Simulation summary

MnCoIrGe in F-43m; r²SCAN; calculated E_gap 0.00 eV
PaCsAs2 in R-3m, No. 166; HSE; calculated E_gap 1.88 eV
CuPd2Sn in Fm-3m, No. 225; LDA; calculated E_gap 0.00 eV
ZrCu2BeS4 in Ama2, No. 40; mBEEF; calculated E_gap 0.84 eV
InCo in P6/mmm, No. 191; HSE; calculated E_gap 0.00 eV
Zr2N in P42/mnm, No. 136; HSE; calculated E_gap 0.00 eV
Ag3InP2O8 in C2/m, No. 12; HSE; calculated E_gap 3.00 eV
CuFe3 in P4/mmm, No. 123, in the unit cell of Fe3Ir; LDA; calculated E_gap 0.00 eV
CoCuNi6 in P4/mmm, No. 123; GGA-PBEsol; calculated E_gap 0.00 eV
SrAsS3 in P1, No. 1; HSE; calculated E_gap 2.53 eV
(GaxB1−x)2Se3 (x = 0.625) in Cc, No. 9, disordered solid solution; HSE; calculated E_gap 2.10 eV
GaNi4Ca4 in C2/m, No. 12; HSE; calculated E_gap 0.00 eV